Task: estimate the BEEF-vdW result for Al5Mn3 (space group Cmmm).
Answer: total moment μ_tot 0.00 μB per formula unit

Task: estimate the r2SCAN+rVV10 result for FeNi3 (space group R-3m).
Answer: magnetic moment 4.93 μB per formula unit

Q: What does r2SCAN meta-GGA give for CuSi2 (space group Fm-3m)?
A: The magnetic moment per formula unit is 0.00 μB.

Task: estimate the r2SCAN meta-GGA result for calcium chloride (CaCl2) (space group Pca2_1).
Answer: magnetic moment per formula unit 0.00 μB

Task: estimate the r2SCAN meta-GGA result for NiLiN (space group Pmc2_1).
Answer: total magnetic moment 0.00 μB/formula unit

Task: estimate the HSE06 hybrid DFT result for Sn3In4O12 (space group P-1).
Answer: net moment 0.00 μB/formula unit

Task: estimate the r2SCAN+rVV10 result for C4H24Cl2N8NiO8Te4 (space group P-1) (remark: another spin order may be lower).
Answer: magnetic moment per formula unit 2.00 μB

Q: What does DFT (PBEsol) give for Al2Fe5Cr (space group I4/mmm)?
A: The total magnetic moment per formula unit is 4.05 μB.

Task: estimate the r2SCAN+rVV10 result for Pb(OH)2·H2O (space group P2_1).
Answer: total spin moment 0.00 μB/formula unit

Task: estimate the DFT (PBEsol) result for Ir4Co6NiPtAl4 (space group Fmmm) (remark: another spin order may be lower).
Answer: total spin moment per formula unit 9.43 μB

Q: What does r2SCAN meta-GGA give for BaCa2Cd5Zn (space group C2/m)?
A: The net moment is 0.00 μB/formula unit.

Task: estimate the DFT-LDA result for Zr2CrFe3 (space group R-3m) (remark: not the ground state; doubtful: it relaxed to a cell whose proportions differ from the given one's by over 8%).
Answer: total spin moment 0.31 μB/formula unit

Q: What does r2SCAN+rVV10 give for Co2CaO4 (space group P2_1/m)?
A: The magnetic moment per formula unit is 0.00 μB.

Q: What does DFT (PBE) give for AlBe5 (space group F-43m)?
A: The magnetic moment is 0.00 μB/formula unit.

Q: What does r2SCAN meta-GGA give for Ca2YRuO6 (space group P21/c)?
A: The total magnetic moment is 0.00 μB per formula unit.

Q: What does r2SCAN+rVV10 give for ZnY2BaO5 (space group Pnma)?
A: The total spin moment is 0.00 μB per formula unit.

Q: What does r2SCAN+U give for Ti2MgO4 (space group P1)?
A: The total magnetic moment is 2.00 μB per formula unit.

Q: What does r2SCAN meta-GGA give for Pb2Pr2O7 (space group Fd-3m) (remark: 4f moments left out)?
A: The net moment per formula unit is 0.00 μB.

Task: estimate the WC result for Fe4Ir (space group I4/m).
Answer: magnetic moment 10.15 μB/formula unit

Q: What does r2SCAN meta-GGA give for Al5Pd4Co (space group P4/mmm)?
A: The net moment per formula unit is 0.92 μB.

Q: What does HSE06 hybrid DFT give for InIr2U2 (space group P4/mbm) (remark: other calculations of this phase find no net moment)?
A: The net magnetic moment is 4.11 μB/formula unit.

Task: estimate the r2SCAN+rVV10 result for niter (potassium nitrate).
Answer: total spin moment per formula unit 0.00 μB

Q: What does DFT (PBE) give for In5CuZr2 (space group I4/mmm)?
A: The net moment is 0.00 μB/formula unit.

Task: estimate the r2SCAN+U result for Li2V2P6O18·14H2O (space group P1) (remark: the magnetic order is undecided).
Answer: net magnetic moment 3.00 μB/formula unit

Task: estimate the r2SCAN meta-GGA result for NiMnAs (space group Pnma).
Answer: net magnetic moment 4.1 μB/formula unit

Task: estimate the r2SCAN+U result for ULi3O4 (space group Pm-3m).
Answer: magnetic moment per formula unit 0.00 μB

Task: estimate the r2SCAN meta-GGA result for CuBeGaSe3 (space group Cm).
Answer: net moment per formula unit 0.00 μB

Q: What does r2SCAN meta-GGA give for Pb7Li3 (space group P6_3mc)?
A: The magnetic moment per formula unit is 0.00 μB.

Task: estimate the r2SCAN meta-GGA result for NpCs2Br6 (space group Fm-3m) (remark: not the ground state).
Answer: total spin moment 3.00 μB/formula unit

Task: estimate the r2SCAN meta-GGA result for ZrMgAg2O4 (space group P2/m).
Answer: total magnetic moment per formula unit 0.00 μB

Q: What does r2SCAN meta-GGA give for Ce2NAs (space group P3m1) (remark: another spin order may be lower)?
A: The total magnetic moment is 2.0 μB/formula unit.

Task: estimate the r2SCAN+rVV10 result for SrGa2BiAs (space group Pm).
Answer: total spin moment per formula unit 0.00 μB